Calculations on SrNi₂Ga₂ intermetallic (P4/nmm) with HISS yield a unit cell volume (Z = 2) of 175.7 Å³.

With r2SCAN meta-GGA, we obtain for Hf₇Pd₁₆CuSn₈ intermetallic (Fm3̄m) a unit cell volume (128 atoms) of 2230 Å³ and a volume per atom of 17.42 Å³.

Calculations on the cadmium zinc selenide CdZnSe₂ (P3m1) with PET-MAD-S 1.6 (machine-learned potential) yield a unit cell volume of 102.8 Å³ and a number of formula units Z of 1.

Calculations on NiTe₂O₆F₂ (P3̄) with r2SCAN+rVV10 yield a unit cell volume (Z = 1) of 140.2 Å³.

With r2SCAN meta-GGA, we obtain for ZrFe₆Sn₆ intermetallic (P6/mmm) a unit cell volume of 222.4 Å³ and a number of atoms in the cell of 13.

Calculations on Ag2RuNbO6 (R-3) with r2SCAN meta-GGA yield a unit cell volume (hexagonal axes) of 349.2 Å³ and a number of atoms in the cell of 30.

With r2SCAN+rVV10, we obtain for the calcium copper arsenide CaCuAs (P6₃/mmc) a unit cell volume of 117.4 Å³ and a number of formula units Z of 2.

Calculations on CsBaBi intermetallic (P6₃/mmc) with r2SCAN+rVV10 yield a unit cell volume of 258.8 Å³ and a number of atoms in the cell of 6.

Calculations on the lithium hafnium nitride Li₂HfN₂ (P3̄m1) with GGA-PBEsol yield a unit cell volume (Z = 1) of 48.90 Å³ and a volume per atom of 9.780 Å³.

With PBE+U, we obtain for BaSrTi₂O₆ (BST50) (R3m) a unit cell volume (hexagonal axes) of 383.5 Å³, a number of atoms in the cell of 30 and a volume per atom of 12.78 Å³.

Calculations on WCl₆ (tungsten hexachloride) (Im3̄m) with DFT-LDA yield a unit cell volume (Z = 2) of 436.7 Å³.

Calculations on the strontium aluminum carbide SrAl₂C₂ (Amm2) with r2SCAN meta-GGA yield a unit cell volume of 151.4 Å³ and a number of formula units Z of 2.